## zinc blende MgTe, temperature: 600, carriers: electrons, doping: 19
r²SCAN results
mobility of electrons at 600 K by AMSET along the second-best axis: 55 cm²/(V s)
share of polar phonons in the pure crystal's scattering of electrons at 600 K: 95 %
rate at which polar phonons scatter electrons in the pure crystal at 600 K: 115.1 per ps
mobility with 10¹⁹ electrons per cm³ at 600 K by AMSET: 41 cm²/(V s)
conductivity with 10¹⁹ electrons per cm³ at 600 K by AMSET: 65 S/cm
peak power factor with electrons at 600 K by AMSET along the best axis: 11.2 μW/(cm K²)